Calculations on Li2MoS4 in I-42m with rev-vdW-DF2 yield a CBM effective mass of 0.70 m_e. With r2SCAN+rVV10, we obtain for C15H20N4 in C2/m a CBM effective mass of 17.00 m_e. With r2SCAN+rVV10, we obtain for TlAgRe2O8 in C2/m a CBM effective mass of 3.80 m_e. With r²SCAN, we obtain for NaTlSiF6 in P312 a CBM effective mass of 1.00 m_e.